## Ba4As2O (I4mm, #107)
hybrid DFT (HSE06) results
calculated smallest valence-to-conduction band separation at the same k-point: 1.26 eV
theoretical density: 5.15 g/cm3
decomposition energy (negative if stable): -15 meV atom⁻¹

## Hf3GeO8 (I-42m, #121)
hybrid DFT (HSE06) results
calculated smallest valence-to-conduction band separation at the same k-point: 6.59 eV

## SrAgSeF (P4/nmm, #129)
hybrid DFT (HSE06) results
calculated smallest valence-to-conduction band separation at the same k-point: 2.02 eV
theoretical density: 5.98 g/cm3
decomposition energy (negative if stable): -9 meV atom⁻¹

## MgZnS2 (I-42d)
DFT (r2SCAN) results
calculated smallest valence-to-conduction band separation at the same k-point: 3.39 eV